First-principles data

Calculations on tetragonal CrIrO4 (I41md) with r²SCAN+U yield an energy above hull of 0.0 meV/atom, a states at Fermi level of 0.33 per eV per atom, an unenhanced Sommerfeld coefficient of 4.74 mJ/(mol K²), a density of 8.37 g/cm³ and a formation energy with spin-orbit coupling of -1.605 eV/atom.

Calculations on hexagonal EuIn2 (P63/mmc) with DFT (r2SCAN) yield an energy above hull of 0.0 meV/atom, a cohesive energy of 2.97 eV/atom, a states at Fermi level of 0.16 per eV per atom, an unenhanced Sommerfeld coefficient of 1.11 mJ/(mol K²) and a density of 7.50 g/cm³.